Calculated properties

1. Cs₃LiFeO₄ (space group Cc): r2SCAN+U energy above the convex hull 10 meV per atom, density 4.71 g/cm^3
2. Zr4FeNiSb2 (space group Pm), on the lattice of Zr4FeNiAs2: hybrid DFT (HSE06) calculated energy band gap 0.00 eV